First-principles data

## orthorhombic HfFe5B2 (space group Immm, #71)
r²SCAN results
incompressibility: 207 GPa

## orthorhombic AgPdF5 (space group Immm, #71)
r²SCAN results
σ_abs/V for a small spherical nanoparticle in water at λ = 400–700 nm: 36 μm²/μm³
σ_abs/V for a small spherical nanoparticle in water at λ = 700–1350 nm: 17 μm²/μm³

## hexagonal La2CoSi3 (space group P6/mmm, #191), (0001) surface plane, terminated by 2 La over CoSi3
r²SCAN results
electron work function: 3.20 eV

## hexagonal Ti5SiSb3 (space group P63/mcm, #193)
r²SCAN results
formation energy from the elements: -0.65 eV/atom